Computed values

* gamma′-gallium monoselenide [R-3m, No. 166], 300 K: r2SCAN+rVV10 phonon frequency below which 50% of the heat is carried for a grain size of 100 nm 64 cm^-1, phonon frequency below which 90% of the heat is carried for a grain size of 100 nm 113 cm^-1
* MgZn2TeO6 [C2/c, No. 15], 600 K: r2SCAN phonon frequency below which 50% of the heat is carried for a grain size of 100 nm 69 cm^-1, phonon frequency below which 90% of the heat is carried for a grain size of 100 nm 185 cm^-1
* Sr6CaHf(BO3)6 [R-3, No. 148], 300 K: r2SCAN phonon frequency below which 50% of the heat is carried for a grain size of 100 nm 50 cm^-1, phonon frequency below which 90% of the heat is carried for a grain size of 100 nm 226 cm^-1
* CuWO3F2 [P2_1/m, No. 11], 300 K: r2SCAN phonon frequency below which 50% of the heat is carried for a grain size of 100 nm 77 cm^-1, phonon frequency below which 90% of the heat is carried for a grain size of 100 nm 390 cm^-1
* AcHS [P6_3/mmc, No. 194], 300 K: r2SCAN phonon frequency below which 50% of the heat is carried for a grain size of 100 nm 79 cm^-1, phonon frequency below which 90% of the heat is carried for a grain size of 100 nm 145 cm^-1
* K2CdSn [Cmcm], at 300 K: r2SCAN phonon frequency below which 50% of the heat is carried for a grain size of 100 nm 31 cm^-1, phonon frequency below which 90% of the heat is carried for a grain size of 100 nm 94 cm^-1
* AgMg(CO3)2 [P-1, No. 2], 600 K: r2SCAN phonon frequency below which 50% of the heat is carried for a grain size of 100 nm 88 cm^-1, phonon frequency below which 90% of the heat is carried for a grain size of 100 nm 246 cm^-1
* Mg2CrN3 [Cmc2_1, No. 36], 300 K: r2SCAN phonon frequency below which 50% of the heat is carried for a grain size of 100 nm 143 cm^-1, phonon frequency below which 90% of the heat is carried for a grain size of 100 nm 277 cm^-1
* ordered CaSn0.75Ge0.25N2 [R-3m, No. 166], 300 K: r2SCAN phonon frequency below which 50% of the heat is carried for a grain size of 100 nm 116 cm^-1, phonon frequency below which 90% of the heat is carried for a grain size of 100 nm 305 cm^-1
* Lu3ScO6 [R-3, No. 148], 300 K: r2SCAN phonon frequency below which 50% of the heat is carried for a grain size of 100 nm 72 cm^-1, phonon frequency below which 90% of the heat is carried for a grain size of 100 nm 142 cm^-1
* Ag2PdCr2S6 [C2/m, No. 12], 300 K: r2SCAN phonon frequency below which 50% of the heat is carried for a grain size of 100 nm 96 cm^-1, phonon frequency below which 90% of the heat is carried for a grain size of 100 nm 175 cm^-1
* Cu2PO4 [P-1, No. 2], 300 K: r2SCAN phonon frequency below which 90% of the heat is carried for a grain size of 100 nm 259 cm^-1
* BaLu2O4 [Cmcm, No. 63], 300 K: r2SCAN phonon frequency below which 50% of the heat is carried for a grain size of 100 nm 90 cm^-1, phonon frequency below which 90% of the heat is carried for a grain size of 100 nm 172 cm^-1
* RbPd2O3 [R-3m], at 300 K: r2SCAN phonon frequency below which 50% of the heat is carried for a grain size of 100 nm 132 cm^-1, phonon frequency below which 90% of the heat is carried for a grain size of 100 nm 278 cm^-1
* CrGeNbO6 [P4_2nm, No. 102], 300 K: r2SCAN+U phonon frequency below which 50% of the heat is carried for a grain size of 100 nm 128 cm^-1, phonon frequency below which 90% of the heat is carried for a grain size of 100 nm 309 cm^-1
* stannous sulfide [P-1, No. 2], 300 K: r2SCAN+rVV10 phonon frequency below which 50% of the heat is carried for a grain size of 100 nm 42 cm^-1, phonon frequency below which 90% of the heat is carried for a grain size of 100 nm 186 cm^-1